Task: estimate the MACE-MPA-0 (machine-learned potential) result for BaCsI$_3$ (#63).
Answer: bulk modulus 11 GPa

Q: What does DFT (PBEsol) give for ZnMn$_6$B$_6$ (#65)?
A: The formation energy is -0.44 eV per atom.

Q: What does r2SCAN+rVV10 give for P-4m2 Ga$_2$AsP(112) [zincblende (110)] on a F-43m CdSe(110) substrate?
A: The work of separation is 0.522 J/m², the shortest distance across is 2.39 Å and the interface dipole is 0.00839 eV.

Task: estimate the DFT (r2SCAN) result for AuZr4N3 (gold zirconium nitride) (No. 194).
Answer: plasma frequency 3.69 eV, rms Fermi velocity 4.50 ×10⁵ m/s, resistivity times mean free path 17.9 ×10⁻¹⁶ Ω m², lowest plasma frequency 2.67 eV, highest plasma frequency 4.11 eV and resistivity times mean free path along best axis 14.7 ×10⁻¹⁶ Ω m²

Q: What does OFR2 give for YHOSe (P21/m) (-3% biaxial strain in the (001) plane)?
A: The theoretical band gap is 2.05 eV.

Task: estimate the DFT (r2SCAN) result for Zn$_6$PdBa (#123) (remark: elastically unstable).
Answer: density 6.64 g/cm³

Q: What does r2SCAN+rVV10 give for ScInBr4 (C2/m)?
A: The mean electron effective mass is 1.30 electron masses.

Q: What does DFT-LDA give for RhIrMo$_2$ (#139)?
A: The volume is 14.2 Å³ per atom.

Q: What does DFT (r2SCAN) give for Cr$_2$B$_3$ (#63) (applied [100]–[001] shear of +3.6%)?
A: The density of states within about 0.2 eV of the Fermi level is 0.582 states/eV per atom, the energy relative to the unstrained cell is 7.403 meV/atom and the shear stress is 8.533 GPa.

Q: What does hybrid DFT (HSE06) give for YB3O6 (Ibam)?
A: The theoretical least direct gap is 7.20 eV.

Q: What does DFT (r2SCAN) give for Ga$_4$Ni$_4$La$_3$ (211) (#217)?
A: The surface energy is 1.25 J/m².

Task: estimate the DFT (r2SCAN) result for In$_5$Zr$_4$Sc (#123).
Answer: resistivity times mean free path along worst axis 29.2 ×10⁻¹⁶ Ω m² and spin polarisation of current 1 %

Task: estimate the DFT (r2SCAN) result for InGd$_3$O$_6$ (#148) (at 600 kelvin).
Answer: frequency below which heat is carried in 100 nm grains (50%) 62 cm-1 and frequency below which heat is carried in 100 nm grains (90%) 150 cm-1

Task: estimate the DFT (r2SCAN) result for Cu$_2$SiSe$_3$ (112) (#44).
Answer: surface energy 0.37 J/m²

Q: What does DFT (r2SCAN) give for Al$_3$CuCa$_4$ (#25)?
A: The volume is 27.1 Å³ per atom.

Q: What does r2SCAN with HSE06 band edges give for $\mathrm{C_{O}}$ in rhombohedral NbLiO$_3$ (#161) (remark: further charges may be stable)?
A: The zero phonon line (hole capture at charge -2) is 3.09 eV, the mean phonon energy (hole capture at charge -2) is 71 meV and the emission peak if radiative (hole capture at charge -2) is 2.11 eV.